Compound, Symmetry, System, Functional, Remark, Result
HgReO₃, P-1, -, r2SCAN+rVV10, -, crystallographic density Dx 9.11 g/cm3; E_hull (compound itself excluded from the hull) 43 meV atom⁻¹; crystal binding energy relative to isolated atoms 4.83 eV per atom; DOS at the Fermi level 0.18 per eV per atom
amorphous In₂₂.₁Sn₇.₉Mg₇.₅Si₂O₆₀.₅, -, -, r2SCAN+rVV10, a learned potential made the glass, mass density ρm 6.10 g/cm3
Sc3WN5, I-4m2, -, DFT-r2SCAN, -, crystallographic density Dx 5.72 g/cm3; crystal binding energy relative to isolated atoms 6.28 eV per atom; DOS at the Fermi level 0.25 per eV per atom
Sn₂GeAs₄, C2/m, no spin, r2SCAN+rVV10, -, crystallographic density Dx 5.20 g/cm3; crystal binding energy relative to isolated atoms 3.34 eV per atom
"amorphous germanium-antimony-selenium (18 at.% Ge, 9 at.% Sb and 73 at.% Se)", -, -, a learned potential, -, dens. 4.260 g/cm3; atomic density 31.411 atoms/nm³
ZrMo2C, Cmmm, -, DFT-r2SCAN, -, crystallographic density Dx 8.184 g/cm3; nearest-neighbor distance averaged over all atoms 2.165 Å; cell length a 4.651 Å; cell parameter along the b axis 8.383 Å; length of lattice vector c 3.072 Å; average distance from the Mo site to its 2 nearest neighbors 2.111 Å
MnB₁₂S₁₁O₅₄, P1, -, r2SCAN+rVV10, -, crystallographic density Dx 2.83 g/cm3; E_hull (compound itself excluded from the hull) 25 meV atom⁻¹; crystal binding energy relative to isolated atoms 5.19 eV per atom
CaPd₅B₂, Immm, -, DFT-r2SCAN, elastically unstable, crystallographic density Dx 8.56 g/cm3
VMo3O11F, Pc, -, DFT-r2SCAN, -, crystallographic density Dx 4.27 g/cm3; E_hull (compound itself excluded from the hull) 9 meV atom⁻¹; crystal binding energy relative to isolated atoms 5.56 eV per atom
Ge4Se3S, P-1, -, r2SCAN+rVV10, -, crystallographic density Dx 5.04 g/cm3; E_hull (compound itself excluded from the hull) 31 meV atom⁻¹; crystal binding energy relative to isolated atoms 3.65 eV per atom
amorphous Hf₁₇.₁Nb₁₄O₆₉, -, -, r2SCAN+rVV10, a learned potential made the glass, mass density ρm 6.98 g/cm3
amorphous B₁₄.₉Si₈.₉Al₈.₆Ti₄.₈O₆₂.₈, -, -, r2SCAN+rVV10, a learned potential made the glass, dens. 2.409 g/cm3; modulus of elasticity in tension 57.659 GPa; ⟨CN_cation⟩ 3.811; mean bond length 1.626 Å; ΔE_form -2.864 eV per atom
TaAg₆Al₅, Cmmm, -, DFT-PBEsol, -, crystallographic density Dx 8.117 g/cm3; nearest-neighbor distance averaged over all atoms 2.679 Å; cell length a 4.249 Å; cell parameter along the b axis 13.31 Å; length of lattice vector c 6.968 Å; average distance from the Ag site to its 14 nearest neighbors 2.980 Å
Ba₂CaMnSe₄, Pnma, -, DFT-r2SCAN, -, crystallographic density Dx 4.62 g/cm3; E_hull (compound itself excluded from the hull) 55 meV atom⁻¹; crystal binding energy relative to isolated atoms 4.42 eV per atom
Sr₃Al₂O₆, I4/mmm, -, DFT-r2SCAN, -, crystallographic density Dx 4.83 g/cm3; E_hull (compound itself excluded from the hull) 43 meV atom⁻¹; crystal binding energy relative to isolated atoms 5.86 eV per atom
Na₂NbI₆, P321, -, r2SCAN+rVV10, -, crystallographic density Dx 4.45 g/cm3; E_hull (compound itself excluded from the hull) 59 meV atom⁻¹; crystal binding energy relative to isolated atoms 2.89 eV per atom
Na₃NbO₈, I-42m, -, DFT-HSE06, -, crystallographic density Dx 3.156 g/cm3; nearest-neighbor distance averaged over all atoms 1.733 Å; cell length a 6.156 Å; length of lattice vector c 8.050 Å; mean first-shell distance ⟨R⟩ for the Na site 2.739 Å
As₃TeSe₂, P-3m1, -, r2SCAN+rVV10, -, crystallographic density Dx 5.83 g/cm3; E_hull (compound itself excluded from the hull) 30 meV atom⁻¹; crystal binding energy relative to isolated atoms 2.90 eV per atom; DOS at the Fermi level 0.025 per eV per atom
Co₅Ir, P-3m1, -, DFT-r2SCAN, -, crystallographic density Dx 11.54 g/cm3; crystal binding energy relative to isolated atoms 5.06 eV per atom; DOS at the Fermi level 0.72 per eV per atom
Cs₃Al₃OSe₅, P-1, -, DFT-r2SCAN, -, crystallographic density Dx 3.71 g/cm3; E_hull (compound itself excluded from the hull) 72 meV atom⁻¹; crystal binding energy relative to isolated atoms 3.95 eV per atom
LaZnSbS, R-3m, -, r2SCAN+rVV10, -, crystallographic density Dx 5.59 g/cm3
CrTi₂O₆, C2/m, -, r2SCAN+U, -, crystallographic density Dx 4.78 g/cm3; E_hull (compound itself excluded from the hull) 131 meV atom⁻¹
amorphous Ta₂₁.₂Hf₈.₆O₇₀.₂, -, -, r2SCAN+rVV10, a learned potential made the glass, dens. 8.052 g/cm3; modulus of elasticity in tension 106.365 GPa; ⟨CN_cation⟩ 5.935; mean bond length 2.009 Å; ΔE_form -3.202 eV per atom
Ba₂Sr₃Zn₂, Cmmm, -, DFT-r2SCAN, -, crystallographic density Dx 3.70 g/cm3